According to r²SCAN with HSE06 band edges, a substitutional Tb impurity at the Sr site (Tb_Sr) in orthorhombic Sr₂GeO₄ [Fddd] has a non-4f unpaired-electron count for net charge +1 of 0.00, a non-4f unpaired-electron count for net charge 0 of 1 and a non-4f unpaired-electron count for net charge -1 of 0.00.

At the r²SCAN+rVV10 with HSE06 band edges level, a substitutional Gd impurity at the W site (Gd_W) in hexagonal WMoSe₄ [P6̄m2] (remark: further charges may be stable) shows a non-4f unpaired-electron count for net charge -1 of 2.

At the r²SCAN+rVV10 with HSE06 band edges level, a substitutional Tm impurity at the Na site (Tm_Na) in tetragonal CsNaTe [P4/nmm] (remark: further charges may be stable) shows a non-4f unpaired-electron count for net charge +2 of 0.00 and a non-4f unpaired-electron count for net charge +1 of 1.